Computed values

compound, space group, case, method, result
trigonal GeO₂(10-11) on top of Ca₃BiN(110), -, -, r²SCAN+rVV10, interfacial work of separation 1.98 J m⁻²; shortest distance across the interface 1.77 angstrom; interface dipole barrier 3.63 eV
tetragonal Zn₄Ca, I4/mmm, -, r2SCAN meta-GGA, bulk resistivity at room temperature 12 μΩ-cm
La2HgO4, C2/m, -, r2SCAN meta-GGA, average Bader charge of La 2.14 e; average Bader charge of Hg 0.82 e; average Bader charge of O -1.28 e
CaGa₂As₂(10-14) on top of Y₂SiO₅(11-1), -, -, r²SCAN+rVV10, interfacial work of separation 1.23 J m⁻²; shortest distance across the interface 1.97 angstrom; interface dipole barrier 1.61 eV
monoclinic Te₄As₃PSe₂, Cm, on the lattice of Te4As3PS2, HSE06+D3(BJ), theoretical band gap E_g 0.6 eV
rhombohedral SnHgNa₂Cl₆, R3, -, r²SCAN+rVV10 shifted to the HSE06 gap, direct absorption onset at α = 1 μm⁻¹ 2.96 eV; theoretical absorption threshold measured from the band-gap energy 0.38 eV; direct absorption onset at α = 10 μm⁻¹ 2.96 eV; α_direct at λ = 589 nm 0.00 per μm; photovoltaic efficiency limit of a 0.5 μm film from direct optical transitions 4.2 %
triclinic Pu₃YK₄O₁₂, P-1, -, r²SCAN+U, ΔE_f -2.7 eV/atom
monoclinic Sn₂Hf₃S₈(31-1) slab, C2/m, terminated by S over S and Hf, r2SCAN meta-GGA, surface energy per unit area 0.4 J m⁻²